According to r2SCAN+rVV10 with HSE06 band edges, a Vac(Te) center in tetragonal Ba4In2Te2Se5 (#127) (remark: further charges may be stable) has a (2+/0) transition level above the valence band of 0.55 eV, a (2+/0) transition level below the conduction band of 2.12 eV, a (0/-) acceptor level above the valence band of 1.95 eV, a (0/-) acceptor level below the conduction band of 0.72 eV, a (-/2-) double acceptor level above the valence band of 2.05 eV and a (-/2-) double acceptor level below the conduction band of 0.62 eV.
According to r2SCAN+U, CuBe4AlO6 (R-3m) has a theoretical band-gap energy of 3.3 eV.